## Ba3SrSi2S8 (space group No. 5)
GGA-PBEsol results
electron effective mass: 0.92 m_e

## Co2Si(P2O7)2 (space group No. 15), 600 K
r2SCAN+U results
frequency at 50% cumulative lattice thermal conductivity for 100 nm grains: 70 cm-1
frequency at 90% cumulative lattice thermal conductivity for 100 nm grains: 539 cm-1

## NiCr5S8 (space group No. 10)
r²SCAN results
root-mean-square displacement of nickel atoms along a at 298 K: 0.100 Å
square root of the b-axis mean-square displacement of Ni at 298 K: 0.094 Å
rms thermal displacement of Ni atoms parallel to c at 298 K: 0.084 Å
root-mean-square displacement of chromium atoms along a at 298 K: 0.073 Å
square root of the b-axis mean-square displacement of Cr at 298 K: 0.073 Å
rms thermal displacement of Cr atoms parallel to c at 298 K: 0.074 Å

## Zr4CuP (space group No. 124), isolated Mn solute atom
r²SCAN results
remark: it replaces P; with a chemical potential of -3.6 eV for the replaced atom
E_sol relative to the pure solute element: -0.62 eV

## GeAsSe (space group No. 52)
revTPSS results
remark: doubtful: it includes the strain energy of another functional's geometry
E_form: -0.19 eV/atom

## Sr2PdAgAl4 (space group No. 38)
r²SCAN results
unscreened plasma frequency: 4.35 eV
vF,rms: 6.26 ×10⁵ m/s
ρλ: 17.4 ×10⁻¹⁶ Ω m²
lowest plasma frequency ωp: 3.71 eV
largest intraband plasma frequency: 4.74 eV
best-axis ρλ: 15.6 ×10⁻¹⁶ Ω m²

## Ti5MnRh6 (space group No. 10)
r²SCAN results
EFG tensor eigenvalue Vzz for Mn: -0.85 ×10²¹ V/m²
electric field gradient asymmetry η at the manganese nucleus: 0.00
magnitude of the Mn quadrupole coupling constant: 6.82 MHz
highest nuclear quadrupole resonance frequency of manganese: 2.05 MHz

## Ba3CaTe2S3 (space group No. 176), (12-30) surface plane
r2SCAN+rVV10 results
E_surf: 0.48 J m⁻²

## Ti6Co2Ni (space group No. 69)
r²SCAN results
G: 74.5 GPa
elastic modulus (E): 190 GPa
lateral contraction ratio ν: 0.28
ρ: 5.92 g cm⁻³
K: 142 GPa
AU: 0.20

## Ti3SnC2 MAX phase (space group No. 194)
r²SCAN results
mean atomic volume: 13.3 Å3/atom

## MgHf2In (space group No. 123)
r²SCAN results
EFG tensor eigenvalue Vzz for Mg: -1.80 ×10²¹ V/m²
electric field gradient asymmetry η at the magnesium nucleus: 0.00
magnitude of the Mg quadrupole coupling constant: 8.65 MHz
highest nuclear quadrupole resonance frequency of magnesium: 2.59 MHz
EFG tensor eigenvalue Vzz for Hf: 14.8 ×10²¹ V/m²
electric field gradient asymmetry η at the hafnium nucleus: 0.26

## Ga3Al5Sb8 (space group No. 160)
GGA-PBEsol results
C13: 27.78 GPa
C33: 103.8 GPa
C44: 26.34 GPa
Poisson's ratio (Voigt–Reuss–Hill average): 0.263
hardness (Vickers, empirical estimate): 4.501 GPa
polycrystalline longitudinal elastic wave velocity vl: 4.430 km s⁻¹